- CsOs2O6 in Fd-3m: optB88-vdW volume of the unit cell (72 atoms) 1066 Å³
- Ca-Zr-Ir compound CaZrIr₂ in P4/mmm: r2SCAN+SOC volume of the unit cell (Z = 1) 75.30 Å³
- Y₂O₂Te in P3̄m1: r2SCAN-L unit cell volume 94.58 Å³, number of atoms in the cell 5
- NaBa₃CaSiS₄ in I4̄: r²SCAN unit cell volume 2342 Å³, number of formula units Z 8, volume per atom 29.27 Å³
- wurtzite HgSe: GGA-PBEsol unit cell volume (4 atoms) 115.4 Å³
- Ag2ZnGeTe4 in I-4: HSE unit cell volume 492.5 Å³, number of atoms in the cell 16
- cadmium zinc sulfide (CdZnS₂) in Pmn2₁: r2SCAN+D3(BJ) cell volume (8 atoms) 175.4 Å³, volume per atom 21.92 Å³
- cadmium mercury selenide (Cd₂Hg₅Se₇) in R3m: GGA-PBEsol unit cell volume (hexagonal axes) 1209 Å³, number of atoms in the cell 42
- LaYBi2Se4 in P4/mmm: DFT-LDA unit cell volume 211.9 Å³, number of atoms in the cell 8
- Zn₂TeO₅ in C2/c: HSE06+D3 unit-cell volume 350.1 Å³, number of atoms in the cell 32, volume per atom 10.94 Å³
- K2NaBP2 in C2/m: SOGGA unit cell volume (Z = 4) 629.8 Å³, volume per atom 26.24 Å³
- lithium magnesium bromide (Li₂MgBr₄) in Cmmm: HSE unit cell volume 333.4 Å³, number of formula units Z 2, volume per atom 23.81 Å³
- rubidium scandium oxide (RbSc₃O₅) in Pnma: r²SCAN unit cell volume 502.6 Å³, number of formula units Z 4, volume per atom 13.96 Å³
- Nb₂O₂(Se₂O₅)(SeO₃)₂ in Pc: r²SCAN volume of the unit cell 553.3 Å³, number of atoms in the cell 38
- LiNiBO₃ in C2/c: r2SCAN+U cell volume V (48 atoms) 447.8 Å³
- rubidium gallium selenide (Rb₃GaSe₃) in C2/m: r2SCAN+rVV10 unit cell volume (Z = 4) 970.2 Å³, volume per atom 34.65 Å³
- rock-salt LaP in Fm3̄m: AM05 unit cell volume 214.1 Å³, number of atoms in the cell 8
- cobalt nickel silicide (CoNiSi₂) in P2₁: r²SCAN unit cell volume (Z = 2) 86.08 Å³
- IrPTe in Pmn21: PET-MAD-S 1.6+D3(BJ) (machine-learned potential) cell volume V (Z = 2) 114.3 Å³
- Nb-Cu-In compound NbCuIn₂ in P4/mmm: MACE-MPA-0 (machine-learned potential) cell volume 72.23 Å³, number of formula units Z 1
- Li-Lu-Pd compound Li₂LuPd in F4̄3m: r²SCAN unit cell volume 289.9 Å³, number of formula units Z 4, volume per atom 18.12 Å³
- TiGeSi in F222: GGA-PBE unit-cell volume 363.6 Å³, number of formula units Z 8, volume per atom 15.15 Å³
- titanium sulfide (TiS₂) in P3̄m1: r²SCAN cell volume (Z = 1) 120.2 Å³
- zirconium titanium niobium nitride (Zr₂Ti₄NbN₇) in R3̄m: DFT-LDA conventional cell volume (hexagonal axes, Z = 3) 421.5 Å³